We ran PBEsol on RbScPH (No. 186) and found that its volume of the conventional unit cell is 202.5 Å³, its number of atoms in the cell is 8 and its volume per atom is 25.31 Å³.

We ran r2SCAN on double perovskite NaLa2TaO6 and found that its unit cell volume (20 atoms) is 277.6 Å³.

When TiAuZn4 (No. 191) is calculated with SevenNet-0 (machine-learned potential), the unit cell volume (Z = 1) is 92.14 Å³.

We ran HSE06 on Mg2Pd (I4/mmm) and found that its cell volume is 108.0 Å³ and its number of formula units Z is 2.